Simulation summary

* CrPd3 in #139: rMS-RPBEl cell volume V 234.3 Å³, number of formula units Z 4
* WTiSn2S8 in #12: r²SCAN+D3(BJ)-ATM cell volume (Z = 2) 527.0 Å³, volume per atom 21.96 Å³
* Ga3Ge2 in #164: r2SCAN cell volume 1662 Å³, number of atoms in the cell 80
* LuTe3 in #63: optB86b-vdW conventional cell volume (16 atoms) 465.4 Å³
* ZrTiGe2O8 in #71: LDA cell volume 245.4 Å³, number of formula units Z 2
* Ca2ZrSnO6 in P4/mmm: MACE-MPA-0 (machine-learned potential) cell volume (10 atoms) 139.4 Å³
* zinc-blende GaSb: MACE-MPA-0 (machine-learned potential) unit-cell volume 238.7 Å³, number of formula units Z 4
* Zr4O5N2 in Fmm2: r2SCAN volume of the unit cell 2135 Å³, number of atoms in the cell 176, volume per atom 12.13 Å³